Calculated properties

Task: estimate the r2SCAN result for ScIrAs (P-62m, #189).
Answer: elastic tensor component C11 307 GPa, elastic tensor component C12 121 GPa, elastic tensor component C13 114 GPa, elastic tensor component C33 275 GPa and elastic tensor component C44 59.4 GPa

Q: What does r2SCAN give for Ba7Au4O (C2/m)?
A: The elastic tensor component C11 is 39.0 GPa, the elastic tensor component C12 is 12.5 GPa, the elastic tensor component C13 is 15.7 GPa, the elastic tensor component C22 is 39.0 GPa, the elastic tensor component C23 is 25.3 GPa and the elastic tensor component C33 is 34.7 GPa.